First-principles data

Q: What does r²SCAN+D3(BJ) give for Sn2NbS6 (No. 12)?
A: The volume of the conventional unit cell (18 atoms) is 400.4 Å³.

Q: What does r²SCAN give for niobium carbide (No. 123)?
A: The unit cell volume (10 atoms) is 115.6 Å³.

Task: estimate the GGA-PBEsol result for Al5Ta3 (No. 47).
Answer: unit cell volume 128.0 Å³ and number of atoms in the cell 8

Task: estimate the r²SCAN result for InSrGeH (No. 156).
Answer: volume of the unit cell (4 atoms) 87.79 Å³